Calculated properties

crystal	symmetry	case	theory	remark	result
rhombohedral La8Sb3AsTe4	R-3m	-	r²SCAN+rVV10	-	N_5s(E_F) of Te in states/(eV·Te atom) 0.003; N_5p(E_F) of Te in states/(eV·Te atom) 0.064
Ti4TaCrB4	P3m1	-	r2SCAN	doubtful	atomic volume 13.6 Å³ per atom
cubic BaZrO3	Pm-3m	N_{O} defect, in the growth that favours it most	r²SCAN with HSE06 band edges	-	formation energy at the VBM for charge state +3 -2.21 eV; formation energy at the VBM for charge state 0 1.89 eV; formation energy at the VBM for charge state -1 3.77 eV
rhombohedral Ge7Si3	R3m	+2.4% biaxial strain in the (11-20) plane, other dimensions held	r2SCAN	-	calculated E_g 0.39 eV